Calculations on Al6 Au1 La1 (space group P4/mmm) with r²SCAN yield a mean Bader basin volume (La) of 23.8 Å³, a mean Bader basin volume (Au) of 37.3 Å³ and a mean Bader basin volume (Al) of 16.0 Å³.

Calculations on the (100) Ba3 Si2 Zn4 surface (space group C2/m) (Ba termination above Zn and Si and, on the other side, Zn termination above Si) with r²SCAN yield a mean surface energy of 0.71 J/m² and a mean tensile surface stress averaged over directions of 0.1 N/m.

Calculations on MgPd2Si (space group Pnma) with r²SCAN+rVV10 yield a spin polarisation of the current, negative for the minority spin of 0.00 %, a root-mean-square Fermi velocity of 5.30 10⁵ m/s, a lowest plasma frequency of any direction of 4.08 eV, a resistivity times mean free path of 15.9 10⁻¹⁶ Ω m², a resistivity times mean free path, along the best axis of 14.9 10⁻¹⁶ Ω m² and a resistivity times mean free path, along the worst axis of 16.5 10⁻¹⁶ Ω m².

Calculations on electrons as charge carriers in Ag1 B1 Ge2 O6 (space group C2/c) with r²SCAN with spin–orbit coupling yield a Seebeck coefficient at 900 K (doping 1e+18 per cm³) of -520 μV/K, a Seebeck coefficient at 900 K (doping 1e+19 per cm³) of -324 μV/K and a Seebeck coefficient at 900 K (doping 1e+20 per cm³) of -145 μV/K.

Calculations on the interface between Ag(111) and VC(110) with r²SCAN+rVV10 yield a spacing of 2.08 Å.

Calculations on the (201) P1 Pt1 Ta4 surface (space group P4/mcc) with r²SCAN yield a work function of 4.09 eV.

With r²SCAN+rVV10 with HSE06 band edges, we obtain for Ba₂ZrS₄(110) deposited on WSe₂(0001) a valence offset (film less substrate) of -1.07 eV and a conduction offset (film less substrate) of -1.12 eV.

Calculations on Br2 Ca6 H1 N3 (space group P-3m1) with r²SCAN with spin–orbit coupling yield a valence spin splitting of 0.00 meV, a valence spin splitting coefficient α of 0.00 eV Å, a conduction spin splitting of 0.00 meV and a conduction spin splitting coefficient α of 0.00 eV Å.

Calculations on H5 In1 O7 P2 (space group P6₃mc) with r²SCAN+rVV10 yield a gap slope with pressure of 100 meV/GPa, a calculated gap slope with log volume of -2.80 eV, a calculated least direct gap slope with log volume of -2.80 eV and a hydrostatic bulk modulus of 27.8 GPa.

Calculations on Rh1 Ru5 V6 (space group C2/m) with r²SCAN yield a mean Bader basin volume (V) of 9.4 Å³, a mean Bader basin volume (Ru) of 17.5 Å³ and a mean Bader basin volume (Rh) of 17.6 Å³.

Calculations on Au3 Ir2 La6 Pt1 (space group C2/m) with r²SCAN yield an electrons per atom (filled shells, Pt 5d) of 9.0, a band centre from the Fermi level (filled shells, Pt 5d) of -3.57 eV, an electrons per atom (filled shells, Au 5d) of 9.6 and a band centre from the Fermi level (filled shells, Au 5d) of -5.01 eV.

With r²SCAN, we obtain for Ca2 O1 Sc2 Si2 (space group I4/mmm) a volume of 20.5 Å³/atom.

With HSE06 with spin–orbit coupling, we obtain for p-type carriers in Ba3 Nb6 O26 Si4 (space group P-62m) (remark: The holes are so heavy that they may hop rather than move in bands, which the calculation assumes) a Seebeck coefficient at 600 K (doping 1e+18 per cm³) of 808 μV/K, a Seebeck coefficient at 600 K (doping 1e+19 per cm³) of 610 μV/K, a Seebeck coefficient at 600 K (doping 1e+20 per cm³) of 410 μV/K and a Seebeck coefficient at 600 K (doping 1e+21 per cm³) of 206 μV/K.

Calculations on C54 TiGe₂ (temperature: 600 K) with r²SCAN yield a cubic forces at classical thermal displacements percent of harmonic of 22, a four phonon percent of heat carrying phonons scattering of 12 and a tunnelling percent of conductivity of 4.

With r²SCAN, we obtain for In1 Ir2 La5 (space group I4/mcm) a magnetisation of 0.044 T and a spin polarisation at Fermi level of -5 %.

Calculations on Ag3 Ga1 (space group Pm-3m) (biaxial ε∥ = -0.8%, (111) plane) with GGA-PBEsol yield a density of states within about 0.2 eV of the Fermi level of 0.307 states/eV per atom, a mean Fermi velocity of 11.47 10⁵ m/s, an energy relative to the unstrained cell of 1.298 meV/atom and a mean in-plane stress, positive in tension of -1.525 GPa.

With BLYP, we obtain for Al2 Ga1 In1 P3 Sb1 (space group Pm) a calculated band gap of 0.32 eV.

Calculations on C₈H₁₆O₅Sn (space group C2/c) with r²SCAN+rVV10 yield a mean Bader basin volume (Sn) of 12.3 Å³, a mean Bader basin volume (H) of 6.5 Å³, a mean Bader basin volume (C) of 8.5 Å³ and a mean Bader basin volume (O) of 15.8 Å³.

Calculations on InGa3As4 (space group I-42m) with r²SCAN+rVV10 yield a bulk modulus of 71 GPa.

With r²SCAN+U, we obtain for spinel CdFe₂O₄ (space group Fd-3m) a volume of 11.9 Å³/atom.

With r²SCAN, we obtain for hole self-trapping in H2 O3 P1 Rb1 (space group P2₁/c) a trapping energy of 1.53 eV, a level above valence band of 3.36 eV and a distortion energy of 1.83 eV.

With r²SCAN, we obtain for Cu1 O32 W8 Y5 (space group C2) an electron density of states mass of 3.3 m_e, an effective density of conduction states at 300 K of 1.5e+20 per cm³, a distance to the next conduction band of 0.28 eV, a hole density of states mass of 19 m_e, an effective density of valence states at 300 K of 2.1e+21 per cm³ and a distance to the next valence band of 0.21 eV.

Calculations on Ca3 O12 Sr1 V4 (space group Pm) with r²SCAN+U and HSE06 yield an elastic constant (C44) of 93.3 GPa, an elastic constant (C55) of 117 GPa, an elastic constant (C66) of 110 GPa, an elastic constant (C15) of 0.4 GPa, an elastic constant (C25) of 0.6 GPa and an elastic constant (C35) of 1.2 GPa.

Calculations on Cu1 O6 Sr2 Ta1 (space group Fm-3m) with r²SCAN yield an electron effective mass of 3.00 m_e.